First-principles data

Within HSE06 hybrid DFT, double perovskite Rb₂AgSbCl₆ is found to have a magnetic moment of 0.00 μB/formula unit.